We ran PET-MAD-S 1.6 (machine-learned potential) on Fr2NiCl6 (francium nickel chloride) in Fm-3m and found that its lowest optical phonon at the zone centre (negative if imaginary) is 55.25 cm⁻¹.

When Al6As5Sb in P-4m2 is calculated with PET-OMat-S (machine-learned potential), the lowest optical phonon at the zone centre (negative if imaginary) is 54.46 cm⁻¹, the mean lattice thermal conductivity at 300 K is 36.27 W/(m K), the lattice thermal conductivity across the c axis at 300 K is 41.91 W/(m K), the lattice thermal conductivity along the c axis at 300 K is 25.00 W/(m K) and the mean lattice thermal conductivity at 300 K with a single isotope of each element is 36.53 W/(m K).